compound; symmetry; functional; E_onset (direct absorption, α = 1/μm) [eV]; calculated E_onset − Eg [eV]; E_onset (direct absorption, α = 10/μm) [eV]; α_direct at λ = 589 nm [per μm]; theoretical maximum power conversion efficiency of a 0.5 μm thick solar cell from direct absorption [%]
Tl3Ni2F7; Cmmm; r2SCAN+U+rVV10 shifted to the HSE06 gap; 4.48; 0.43; 4.81; 0.00; 0.0